Formula	Symmetry	Functional	Volume of the conventional unit cell (Z = 1) [Å³]	Volume per atom [Å³]
EuZn2P2	P-3m1	HSE06 hybrid DFT	101.5	20.30